rubidium lead titanium chloride RbPbTiCl6 [P1] by HSE06 -> calculated min. direct gap 2.74 eV, calculated band gap with SOC 2.65 eV
Ba2YHO3 [P4/nmm] by r2SCAN -> per-atom electron population of the occupied Ba(5p) states 5.9, occupied Ba 5p band centre relative to the VBM -11.07 eV, per-atom electron population of the occupied Y(4d) states 1.4, occupied Y 4d band centre relative to the VBM -1.71 eV, per-atom electron population of the occupied O(2p) states 5.2, occupied O 2p band centre relative to the VBM -1.16 eV
Th-Pd-In compound Th2Pd2In [P4/mbm] by r2SCAN -> K_0 107 GPa
C12H12CdCl2N4 [P-1] by HSE06 -> calculated min. direct gap 4.51 eV, calculated band gap with SOC 4.51 eV
melt-quenched amorphous SnZnHfOx (Sn:Zn:Hf = 61:20:19) by r2SCAN+rVV10 (remark: a learned potential made the glass) -> electronic contribution to the dielectric constant 4.27, static relative permittivity 16.5
Na4SiO4 [P-1] by r2SCAN -> one-dimensional r.m.s. amplitude of vibration of sodium atoms at 298 K 0.111 Å, one-dimensional r.m.s. amplitude of vibration of silicon atoms at 298 K 0.076 Å, one-dimensional r.m.s. amplitude of vibration of oxygen atoms at 298 K 0.100 Å
C4H2N5NaO [P21/c] by r2SCAN+rVV10 -> per-atom electron population of the occupied C(2p) states 2.6, occupied C 2p band centre relative to the VBM -4.87 eV, per-atom electron population of the occupied O(2p) states 5.1, occupied O 2p band centre relative to the VBM -2.53 eV, per-atom electron population of the occupied N(2p) states 3.4, occupied N 2p band centre relative to the VBM -2.71 eV
Bi2ZnO4 [Cc] by HSE06 -> calculated min. direct gap 2.69 eV
potassium titanium phosphide K2TiP2 [Ibam] by r2SCAN -> r²SCAN bandgap excluding SOC 0.67 eV
Cs3VO2S2 [Imm2], (100) surface, 6.5 Å film by PBEsol (remark: doubtful: the cells may differ in a second way, such as a distortion that only some of them made, so their differences needn't come from the stated change) -> specific surface energy 0.1 J/m2
Cu(AsF6)F [Imma] by r2SCAN and HSE06 -> electronic dielectric constant 1.98, ε_0 − ε_∞ 2.61, n 1.41, birefringence δ 0.057, sub-bandgap reflectance 0.029, electronic polarisability 7.42 Å³ per formula unit
zirconium niobium gallium carbide Zr4Nb2Ga3C3 [C2/c] by r2SCAN -> stiffness matrix element C11 284 GPa, stiffness matrix element C12 79.2 GPa, stiffness matrix element C13 101 GPa, stiffness matrix element C22 282 GPa, stiffness matrix element C23 101 GPa, stiffness matrix element C33 257 GPa
SrRhIrSi2 [I-4m2] by r2SCAN -> G-modulus 82.0 GPa, Young's modulus E 194 GPa, Poisson's ratio 0.19, mass density 8.14 g/cm^3, incompressibility K 89.7 GPa, universal anisotropy index A^U 1.0
La-Gd-In compound LaGdIn6 [P4/mmm] by r2SCAN -> absolute value of eQV_zz/h at the gadolinium nucleus 71.4 MHz, highest NQR transition frequency for Gd 35.8 MHz
Mg3HgTe4 [P-43m] by r2SCAN+rVV10 -> one-dimensional r.m.s. amplitude of vibration of magnesium atoms at 298 K 0.150 Å, one-dimensional r.m.s. amplitude of vibration of mercury atoms at 298 K 0.179 Å, one-dimensional r.m.s. amplitude of vibration of tellurium atoms at 298 K 0.139 Å
Sc-Pt-Al compound Sc2Pt2Al [C2/c] by r2SCAN -> hyperbolic spectral bandwidth Δ(ħω) 0.00 eV, avg. Im ε_inter for λ from 800 to 2500 nm 38